Simulation summary

AuCdSn₂ in P-6m2
functional: DFT (PBE)
unit cell volume (8 atoms): 206.8 Å³

CrPt₆Au in P4/mmm
functional: DFT (r2SCAN)
unit cell volume (Z = 1): 122.4 Å³

Sn2Mg2S3Se in Pmm2
functional: DFT (r2SCAN)
unit cell volume: 230.4 Å³
number of atoms in the cell: 8
volume per atom: 28.80 Å³

Tl2ZnVF7 in Ima2
functional: PBE+U
unit cell volume: 723.8 Å³
number of formula units Z: 4

half-Heusler HfRhBi
functional: r2SCAN+rVV10
unit cell volume: 256.4 Å³
number of formula units Z: 4
volume per atom: 21.37 Å³

AlB₃N₄ in Amm2
functional: PET-OMat-S (machine-learned potential)
unit cell volume (16 atoms): 118.5 Å³

trisodium phosphate in I-42m
functional: PET-OMat-S (machine-learned potential)
unit cell volume: 224.6 Å³
number of atoms in the cell: 16
volume per atom: 14.04 Å³

U₂WC₃ in P-3m1
functional: DFT (r2SCAN)
unit cell volume: 78.48 Å³
number of formula units Z: 1

SrPdNi in Imma
functional: HISS
unit cell volume (Z = 4): 222.4 Å³

Ru₅Ir in P-62m
functional: DFT (r2SCAN)
unit cell volume: 81.60 Å³
number of atoms in the cell: 6
volume per atom: 13.60 Å³

ZnMn₁₅O₄F₂₄ in Cm
functional: r2SCAN+U
unit cell volume: 1052 Å³
number of formula units Z: 2

Zr₁₀ZnCdPb₆ in P-31m
functional: PET-MAD-S 1.6 (machine-learned potential)
unit cell volume: 404.3 Å³
number of formula units Z: 1

GaGeO3 in P-31m
functional: DFT (r2SCAN)
unit cell volume: 126.0 Å³
number of formula units Z: 2

NaCeCl₄ in P-1
functional: r2SCAN+U
unit cell volume: 326.9 Å³
number of atoms in the cell: 12
volume per atom: 27.24 Å³

Co2SnGe in P21/c
functional: DFT (r2SCAN)
unit cell volume (16 atoms): 233.0 Å³

Pb₁₆CrTi₁₅O₄₈ in Fm-3m
functional: DFT (PBEsol)
unit cell volume: 3840 Å³
number of atoms in the cell: 320

ScGaAl₂N₄ in Cm
functional: DFT (r2SCAN)
unit cell volume: 370.7 Å³
number of formula units Z: 4

K6TlP3 in P1
functional: r2SCAN+rVV10
unit cell volume (Z = 1): 320.7 Å³

V5Mo2 in I4/mmm
functional: DFT (PBEsol)
unit cell volume (Z = 2): 189.8 Å³

HfZrS2Te2 in P-3m1
functional: DFT-LDA
unit cell volume: 144.7 Å³
number of formula units Z: 1

RuAsTe in P2₁/c
functional: MACE-MPA-0 (machine-learned potential)
unit cell volume (12 atoms): 244.1 Å³

MgZr₃Pt₂CuAl₂ in Amm2
functional: hybrid DFT (HSE06)
unit cell volume: 319.2 Å³
number of formula units Z: 2

NiCu2Al in F-43m
functional: EAM (force field)
unit cell volume (Z = 4): 208.0 Å³
volume per atom: 13.00 Å³

Ru2CuCo2 in Cm
functional: PET-OMat-S (machine-learned potential)
unit cell volume (Z = 2): 124.1 Å³

InGaAl₂As₂Sb₂ in Pm
functional: DFT (r2SCAN)
unit cell volume: 219.7 Å³
number of formula units Z: 1
volume per atom: 27.47 Å³

Pb₂HfTiO₆ in P4/mmm
functional: LDA+U
unit cell volume: 127.0 Å³
number of atoms in the cell: 10
volume per atom: 12.70 Å³

CsTlSnBr₆ in P312
functional: r2SCAN+rVV10
unit cell volume: 377.8 Å³
number of formula units Z: 1

La₂NiSb in Pnma
functional: DFT (r2SCAN)
unit cell volume (16 atoms): 446.0 Å³

BaPbTi₂O₆ in I4mm
functional: DFT-LDA
unit cell volume: 244.8 Å³
number of formula units Z: 2
volume per atom: 12.24 Å³

CuPt-ordered GaAs₀.₅Sb₀.₅ in R3m
functional: PET-OMAD-S (machine-learned potential)
unit cell volume (hexagonal axes): 306.9 Å³
number of atoms in the cell: 12

RbPbNbSe₄ in P2₁/m
functional: r2SCAN+rVV10
unit cell volume: 449.5 Å³
number of atoms in the cell: 14

Ni6ZnAl5 in Cmmm
functional: DFT (r2SCAN)
unit cell volume: 281.0 Å³
number of formula units Z: 2